With r2SCAN, we obtain for CaIn3Ge4 (space group P2/c) a crystallographic density D_x of 5.66 g cm⁻³, a decomposition energy (negative if stable) of 48 meV atom⁻¹, an atomisation energy per atom of 3.28 eV atom⁻¹ and a density of states at the Fermi level of 0.20 per eV per atom.